In2GaS [No. 166] was studied in r2SCAN+rVV10, where its unit-cell volume (hexagonal axes) equals 267.2 Å³ and its number of atoms in the cell equals 12. Within r2SCAN, Tb4Zn13 [No. 229] is found to have a unit-cell volume of 620.8 Å³, a number of formula units Z of 2 and a volume per atom of 18.26 Å³. Ca4CoNi3Ga8 [No. 8] was studied in HSE06, where its unit-cell volume equals 580.0 Å³ and its number of atoms in the cell equals 32. Within r2SCAN, Li2MgTi3Sb2Te3 [P63mc] is found to have a unit-cell volume of 512.6 Å³ and a number of formula units Z of 2. Within r2SCAN, Ca2LaYGa4Si2Ge2 [No. 12] is found to have a unit-cell volume of 531.3 Å³, a number of atoms in the cell of 24 and a volume per atom of 22.14 Å³. Within HSE06, ordered Li2Sn0.5Si0.5S3 [No. 8] is found to have a unit-cell volume of 502.6 Å³ and a number of atoms in the cell of 24. Pd3Cu2 [No. 166] was studied in LDA, where its unit-cell volume (hexagonal axes, 15 atoms) equals 194.6 Å³ and its volume per atom equals 12.97 Å³. NbF4 [No. 139] was studied in r2SCAN+D3(BJ), where its unit-cell volume equals 131.4 Å³ and its number of formula units Z equals 2. W2Ru5Pt [Amm2] was studied in HSE06, where its unit-cell volume equals 223.5 Å³ and its number of atoms in the cell equals 16. Cd2MgHg3Zn2S8 [No. 5] was studied in PBEsol, where its unit-cell volume equals 742.8 Å³, its number of formula units Z equals 2 and its volume per atom equals 23.21 Å³. TiPtSSe3 [No. 6] was studied in optB88-vdW, where its unit-cell volume (Z = 1) equals 130.4 Å³. Within PET-OMat-S (machine-learned potential), Ti3TaAl2N2 [No. 187] is found to have a unit-cell volume (Z = 2) of 215.9 Å³. Within vdW-DF, ordered Ge0.75Sn0.25 [No. 115] is found to have a unit-cell volume (4 atoms) of 116.7 Å³ and a volume per atom of 29.17 Å³. Hg4Pd5 [I4/mmm] was studied in PBEsol, where its unit-cell volume (Z = 2) equals 306.0 Å³ and its volume per atom equals 17.00 Å³. Hf4C3N [Pm-3m] was studied in PET-OMat-S (machine-learned potential), where its unit-cell volume equals 98.44 Å³ and its number of atoms in the cell equals 8. Within r2SCAN+rVV10, SrIrSb [No. 12] is found to have a unit-cell volume of 312.5 Å³ and a number of atoms in the cell of 12. SbAs3Te6 [No. 8] was studied in r2SCAN+D4, where its unit-cell volume equals 614.2 Å³ and its number of formula units Z equals 2. TiN [P-62m] was studied in SCAN, where its unit-cell volume (6 atoms) equals 62.83 Å³. LaAgAsO [No. 129] was studied in r2SCAN, where its unit-cell volume (8 atoms) equals 158.6 Å³ and its volume per atom equals 19.82 Å³. Ge2SiC [No. 115] was studied in r2SCAN+rVV10, where its unit-cell volume (4 atoms) equals 65.67 Å³ and its volume per atom equals 16.42 Å³. tsumoite (BiTe) was studied in rev-vdW-DF2, where its unit-cell volume (Z = 6) equals 418.9 Å³ and its volume per atom equals 34.91 Å³. Cs8Zn11GeS16 [No. 1] was studied in r2SCAN, where its unit-cell volume equals 946.8 Å³ and its number of atoms in the cell equals 36. body-centered cubic Sr was studied in r2SCAN+rVV10, where its unit-cell volume (2 atoms) equals 109.7 Å³ and its volume per atom equals 54.84 Å³. Within PBEsol, CuZr [No. 8] is found to have a unit-cell volume of 270.3 Å³ and a number of formula units Z of 8.